formula, symmetry, method, remark, result
VNb2CN2, "P-3m1, trigonal", SCAN, another spin order may be lower, net magnetic moment 1.89 μB/formula unit
AgNi2Pr2, "Cmmm, orthorhombic", r²SCAN, 4f moments left out, magnetic moment 0.00 μB/formula unit
GaFe3BaS7, "P1, triclinic", r²SCAN, -, total spin moment 5.00 μB/formula unit
V2MnO7, "P312, trigonal", r²SCAN+U, -, magnetic moment 0.00 μB/formula unit
BiMn, "Cmcm, orthorhombic", GGA-PBEsol, another spin order may be lower, total magnetic moment 3.39 μB per formula unit
L12 AlFe3, "Pm-3m, cubic", r²SCAN, -, total magnetic moment 7.18 μB per formula unit
FeCo2Pt, P4/mmm, LDA, -, total magnetic moment 6.23 μB per formula unit
Y2TeS, "R3m, rhombohedral", r²SCAN+rVV10, -, total spin moment per formula unit 0.00 μB
Sr2Ba3Ge3, "Fmmm, orthorhombic", r²SCAN, -, net moment 0.00 μB/formula unit
Ir4NiSc5, "P4/mmm, tetragonal", r²SCAN, -, magnetic moment 0.00 μB/formula unit
Bi2SrO4, "C2/m, monoclinic", r²SCAN+rVV10, -, total magnetic moment per formula unit 0.00 μB
Ta2NbS3Cl3, P3m1, vdW-DF-cx, -, magnetic moment 0.00 μB per formula unit
CsSH, "Pnna, orthorhombic", HSE, -, magnetic moment per formula unit 0.00 μB
Al2PdO4, "I-42d, tetragonal", r²SCAN, -, total magnetic moment per formula unit 0.00 μ_B
RbBaAsSe4, Pnma, r²SCAN+rVV10, -, total magnetic moment 0.00 μB per formula unit
CuGd3S5, "Cmc2_1, orthorhombic", GGA-PBE, -, total spin moment 7.00 μB per formula unit
Ag2Mn, "P4/nmm, tetragonal", r²SCAN, not the ground state, net moment per formula unit 3.88 μB
Hf5Sn2B8, P-6m2, GGA-PBEsol, -, total magnetic moment 0.00 μB/formula unit
Na3MnCO7P, "P2_1/m, monoclinic", r²SCAN+U+rVV10, -, net moment per formula unit 0.00 μB
CoCsO2, "Fd-3m, cubic", HLE17, -, total magnetic moment 4.00 μB/formula unit
AlNbB, "Cmcm, orthorhombic", r²SCAN, -, magnetic moment 0.00 μB/formula unit
NiPtCo3Fe5, "Amm2, orthorhombic", LDA (VWN), another spin order may be lower, total magnetic moment 17.17 μB/formula unit
Bi4Te5Se, "C2/m, monoclinic", r²SCAN+rVV10, -, net moment 0.00 μB/formula unit
Ru2Fe4TaTi2Ge3, "I4/mmm, tetragonal", r²SCAN, -, magnetic moment 0.00 μB per formula unit